crystal  space group  case  functional  result  experiment
Ba2Sc2(B2O5)(BO3)2  C2/c  -  r2SCAN meta-GGA  square root of the a-axis mean-square displacement of Ba at 298 K 0.095 angstrom; b-axis RMS displacement of Ba at 298 K 0.099 angstrom; square root of the c-axis mean-square displacement (MSD) of Ba at 298 K 0.101 angstrom; square root of the a-axis mean-square displacement of Sc at 298 K 0.074 angstrom; b-axis RMS displacement of Sc at 298 K 0.082 angstrom; square root of the c-axis mean-square displacement (MSD) of Sc at 298 K 0.077 angstrom  -
BaV(PO4)2  C2/m  -  HSE06 hybrid DFT  max abs(m) in V atomic spheres 0.79 μ_B  -
K2HgSnSe4  I-42m  Bi on the Hg site, 1 out of 4  DFT (PBEsol)  ΔE_sub 0.73 eV  -
chalcopyrite CuInS2  I-42d  -  revTPSS  longitudinal sound speed c_l 4.59 km s⁻¹; transverse elastic wave velocity 2.20 km s⁻¹; Debye temperature (Θ_D) 262 K  Debye temperature 273 K (T -> 0 K)